First-principles data

crystal & space group & case & functional & E_vac − E_VBM [eV] \\
\hline
Nb2RuPtSn2 & I-42d & (101) surface, ending in half a plane of Pt over NbSn and Ru, from the bulk band edges & HSE06 & 4.86 \\